First-principles data

| formula | space group | theory | result |
|---|---|---|---|
| Ca2PbSnPo3Te | Pmmm | r2SCAN+rVV10 | conventional cell volume (8 atoms) 274.6 Å³; volume per atom 34.32 Å³ |
| monoclinic RbLiCuP | P2₁/m, no. 11 | PET-OMat-S (machine-learned potential) | cell volume V 194.7 Å³; number of atoms in the cell 8; volume per atom 24.33 Å³ |
| tetragonal Sr₂LaFe₂O₇ | I4/mmm, no. 139 | r2SCAN+U | unit cell volume (Z = 2) 305.5 Å³ |
| rhombohedral InGa₂Al₃P₆ | R3, no. 146 | PBEsol | cell volume V (hexagonal axes) 758.4 Å³; number of atoms in the cell 36; volume per atom 21.07 Å³ |
| gray As | R-3m | PW91 | cell volume (hexagonal axes, 6 atoms) 135.3 Å³; volume per atom 22.54 Å³ |
| tetragonal BaAg₂Si₂ | P4/nmm, no. 129 | r2SCAN | unit-cell volume 219.5 Å³; number of formula units Z 2 |
| W7Ru | C2/m | GFN1-xTB (tight binding) | cell volume 269.8 Å³; number of atoms in the cell 16; volume per atom 16.86 Å³ |
| rhombohedral Sc₂N | R3̄m, no. 166 | HSE06+D3(BJ) | unit cell volume (hexagonal axes) 274.3 Å³; number of formula units Z 6; volume per atom 15.24 Å³ |
| CdZn5S6 | R3 | PBEsol | conventional cell volume (hexagonal axes, Z = 3) 721.7 Å³; volume per atom 20.05 Å³ |
| orthorhombic B₃AlP₃As | Pmm2, no. 25 | r2SCAN | volume of the unit cell 112.8 Å³; number of atoms in the cell 8 |
| tetragonal Fe₆PtCo | P4/mmm, no. 123 | PET-OMat-S (machine-learned potential) | unit cell volume (8 atoms) 98.71 Å³ |
| cubic TiAl₁₂ | Im3̄, no. 204 | PBEsol | unit-cell volume (26 atoms) 437.5 Å³ |